DFT results

[r2SCAN+D3(BJ)] Ti2WS2Se4 (No. 156): unit cell volume (9 atoms) = 190.1 Å³
[MACE-MPA-0 (machine-learned potential)] VW3 (Fm-3m): cell volume (Z = 4) = 247.7 Å³
[HSE06 hybrid DFT] spinel zinc gallate: unit cell volume = 579.0 Å³, number of atoms in the cell = 56, volume per atom = 10.34 Å³
[r2SCAN meta-GGA] Li2NiSn3O8 (R-3m): unit cell volume (hexagonal axes, Z = 3) = 496.0 Å³
[SevenNet-0 (machine-learned potential)] BaMnAs (No. 129) (remark: doubtful: it relaxed to a cell whose proportions differ from the given one's by over 8%): cell volume = 187.2 Å³, number of formula units Z = 2, volume per atom = 31.20 Å³
[r2SCAN meta-GGA] Be2SeS (No. 115): volume of the unit cell = 63.08 Å³, number of formula units Z = 1
[r2SCAN meta-GGA] zirconium nitride (No. 194): conventional cell volume (Z = 4) = 98.24 Å³
[SevenNet-0 (machine-learned potential)] 4H-SiC (P63mc): volume of the unit cell (Z = 4) = 83.97 Å³
[r2SCAN meta-GGA] ScMo2B6 (No. 166): volume of the conventional unit cell (hexagonal axes, Z = 3) = 251.9 Å³
[r2SCAN+SOC] GaBPSb (No. 24): conventional cell volume (Z = 4) = 302.7 Å³
[LAK] xenotime yttrium phosphate: conventional cell volume (24 atoms) = 291.1 Å³
[SevenNet-l3i5 (machine-learned potential)] BaPbCu2Se2F2 (No. 99): volume of the conventional unit cell (8 atoms) = 159.0 Å³
[BEEF-vdW] V2GaC MAX phase: unit cell volume = 96.27 Å³, number of atoms in the cell = 8
[DFT (PBEsol)] Ti5Mo (P4/mmm): volume of the conventional unit cell = 97.80 Å³, number of atoms in the cell = 6, volume per atom = 16.30 Å³
[DFT-LDA] InBrCl2 (No. 1): unit cell volume (8 atoms) = 212.7 Å³
[DFT-LDA] Mg2Zn2S3Te (No. 156): volume of the conventional unit cell = 177.5 Å³, number of atoms in the cell = 8
[BEEF-vdW] Pb2CdSnTe4 (No. 10): conventional cell volume (Z = 1) = 272.9 Å³, volume per atom = 34.11 Å³
[PET-OMAD-S (machine-learned potential)] InGaN2 (P3m1): unit cell volume (8 atoms) = 107.5 Å³, volume per atom = 13.43 Å³
[r2SCAN meta-GGA] Gd2In (No. 194): unit-cell volume = 173.2 Å³, number of formula units Z = 2
[r2SCAN meta-GGA] ScBiAl2O6 (No. 123): unit cell volume (10 atoms) = 100.1 Å³, volume per atom = 10.01 Å³
[PET-MAD-S 1.6 (machine-learned potential)] C3Si5 (No. 38): cell volume V (Z = 2) = 197.8 Å³
[r2SCAN+rVV10] Ba2MgUTe5 (No. 36): unit cell volume = 1301 Å³, number of atoms in the cell = 36, volume per atom = 36.14 Å³
[PET-OMat-S (machine-learned potential)] ZrIrCuIn (No. 216): unit-cell volume (16 atoms) = 276.1 Å³
[DFT (PBEsol)] Cs2SnGeBr6 (No. 83): cell volume V (10 atoms) = 353.4 Å³, volume per atom = 35.34 Å³
[DFT (PBEsol)] Ni2PAs (Amm2): unit-cell volume = 312.4 Å³, number of formula units Z = 6, volume per atom = 13.02 Å³
[GFN1-xTB (tight binding)] B2NP (Pmm2) (remark: doubtful): cell volume V = 94.27 Å³, number of atoms in the cell = 8
[r2SCAN meta-GGA] KPtAs (No. 194): volume of the unit cell = 155.9 Å³, number of atoms in the cell = 6, volume per atom = 25.98 Å³
[PET-OMAD-S (machine-learned potential)] Li8SiGeO8 (No. 38): unit cell volume = 332.9 Å³, number of atoms in the cell = 36
[DFT (PBEsol)] In4NPAs2 (No. 38): volume of the unit cell (16 atoms) = 382.0 Å³
[rSCAN] Cr2Mn3Al (No. 123): unit cell volume = 66.89 Å³, number of formula units Z = 1
[r2SCAN meta-GGA] FeCr5S8 (No. 10): unit-cell volume = 236.9 Å³, number of atoms in the cell = 14
[r2SCAN+D4] alpha-Ta2C (P-3m1): unit cell volume = 41.25 Å³, number of atoms in the cell = 3